Computed values

tetragonal TiNi₃Al₄ intermetallic (space group No. 139) by r2SCAN+rVV10 (remark: another spin order may be lower) -> magnetic moment per formula unit 1.55 μB